{"formula": "HgTl2I4", "sg": "P21", "xc": "r2SCAN", "ρ [g/cm^3]": 6.24, "decomposition energy ΔEd (compound minus competing phases) [meV/atom]": 2, "cohesive energy [eV/atom]": 1.97}